With r2SCAN+rVV10, we obtain for a-La2O3–Nb2O5 (61 mol% La2O3, 39 mol% Nb2O5) (remark: a learned potential made the glass) a lattice vibrational entropy at 300 K of 2.80 k_B per atom and an energy of zero-point motion of 59.8 meV atom⁻¹.
With r2SCAN+rVV10, we obtain for a-B46C15H29N10 (2.484 g/cm3) (remark: a learned potential made the glass; the glass is under strong stress) a lattice vibrational entropy at 300 K of 0.583 k_B per atom and an energy of zero-point motion of 193 meV atom⁻¹.
Calculations on a-Si0.87Al0.13O0.18N1.17 with r2SCAN+rVV10 (remark: a learned potential made the glass) yield a lattice vibrational entropy at 300 K of 1.24 k_B per atom and an energy of zero-point motion of 109 meV atom⁻¹.
Calculations on amorphous Si52La25Mg23 oxide with r2SCAN+rVV10 (remark: a learned potential made the glass) yield a lattice vibrational entropy at 300 K of 2.08 k_B per atom and an energy of zero-point motion of 85.8 meV atom⁻¹.
Calculations on amorphous Si89Al11 oxynitride with 65% N with r2SCAN+rVV10 (remark: a learned potential made the glass) yield a lattice vibrational entropy at 300 K of 1.31 k_B per atom and an energy of zero-point motion of 108 meV atom⁻¹.
With r²SCAN, we obtain for Ni71Nb29 metallic glass (remark: a learned potential made the glass; some cells are partly ordered) a lattice vibrational entropy at 300 K of 3.80 k_B per atom and an energy of zero-point motion of 34.0 meV atom⁻¹.
With r²SCAN, we obtain for amorphous Fe76Co14B10 (remark: a learned potential made the glass; some cells are partly ordered) a lattice vibrational entropy at 300 K of 3.24 k_B per atom and an energy of zero-point motion of 42.7 meV atom⁻¹.
With r²SCAN, we obtain for Co62B33W5 metallic glass (remark: a learned potential made the glass) a lattice vibrational entropy at 300 K of 2.66 k_B per atom and an energy of zero-point motion of 57.8 meV atom⁻¹.
Calculations on a-Si0.65La0.3B0.05O1.44N0.25 with r2SCAN+rVV10 (remark: a learned potential made the glass) yield a lattice vibrational entropy at 300 K of 2.01 k_B per atom and an energy of zero-point motion of 91.5 meV atom⁻¹.
With r2SCAN+rVV10, we obtain for a-Se45Ge26Te22Ag7 (remark: a learned potential made the glass) a lattice vibrational entropy at 300 K of 5.20 k_B per atom and an energy of zero-point motion of 24.3 meV atom⁻¹.
Calculations on a-Si0.87Zr0.13O0.67N0.89 with r2SCAN+rVV10 (remark: a learned potential made the glass) yield a lattice vibrational entropy at 300 K of 1.46 k_B per atom and an energy of zero-point motion of 104 meV atom⁻¹.
Calculations on amorphous Si52Al48 oxynitride with 20% N with r2SCAN+rVV10 (remark: a learned potential made the glass) yield a lattice vibrational entropy at 300 K of 1.54 k_B per atom and an energy of zero-point motion of 100 meV atom⁻¹.